Calculated properties

Formula, Symmetry, Method, Result
hexagonal nickel cyanamide, P63/mmc, r2SCAN, volume of the conventional unit cell (8 atoms) 78.40 Å³
tetragonal NbZn2Ga, P4/mmm, r2SCAN, unit cell volume 59.88 Å³; number of atoms in the cell 4
orthorhombic Pt2Ag3, Immm, r2SCAN, unit cell volume 163.3 Å³; number of atoms in the cell 10
cubic MgZn3S4, P-43m, r2SCAN, unit cell volume (8 atoms) 162.4 Å³; volume per atom 20.30 Å³
orthorhombic ZrNb2B4, Immm, PBE, unit cell volume (Z = 2) 153.3 Å³
tetragonal YMn4Ga8, I4/mmm, r2SCAN, conventional cell volume (26 atoms) 413.9 Å³; volume per atom 15.92 Å³
tetragonal thorium nitride iodide, P4/nmm, rVV10, conventional cell volume (Z = 2) 159.7 Å³
corundum-type dititanium trioxide, R-3c, PBEsol, "unit cell volume (hexagonal axes, 30 atoms) 305.2 Å³"
rhombohedral Hg3GeF6, R-3m, r2SCAN, "volume of the conventional unit cell (hexagonal axes, 30 atoms) 603.6 Å³"
CoFeAlO4, P41, r²SCAN+U, unit-cell volume 282.5 Å³; number of formula units Z 4; volume per atom 10.09 Å³
cubic Ca6VO8, Fm-3m, PET-OMat-S (machine-learned potential), unit cell volume (60 atoms) 854.8 Å³
trigonal CuZnS2, P3m1, r2SCAN, unit cell volume (4 atoms) 73.71 Å³; volume per atom 18.43 Å³
orthorhombic Mg3Cu2Sb3, Imm2, r2SCAN, volume of the unit cell 341.6 Å³; number of atoms in the cell 16
triclinic InS3, P1, LDA, volume of the unit cell (8 atoms) 186.9 Å³
orthorhombic Rh21CoPt2, Immm, PBEsol, conventional cell volume (48 atoms) 649.2 Å³
LaInCu2Te4, P2/m, PBEsol, conventional cell volume 227.1 Å³; number of formula units Z 1; volume per atom 28.39 Å³